Calculated properties

With DFT (LDA), we obtain for MgSn2I3Br3 [#162] (2 + 2 superlattice) (remark: doubtful) a hole mass (harmonic mean over directions) of 0.532 m_e.

Calculations on SnPtS4 [#10] with DFT-PBE yield a hole mass (harmonic mean over directions) of 0.501 m_e.

Calculations on antifluorite Na2S (at 4 GPa) with LDA (VWN) (remark: doubtful) yield a hole mass (harmonic mean over directions) of 0.910 m_e.

Calculations on GaAl2N3 [P3m1] with DFT-PBE (remark: doubtful) yield a hole mass (harmonic mean over directions) of 0.556 m_e.